First-principles data

compound, space group, case, theory, "κ_ph ∥ c (300 K, BTE, r2SCAN with Hubbard U) [W/(m K)]"
CoAlO3, R3c, temperature: 300, r²SCAN+U, 68.25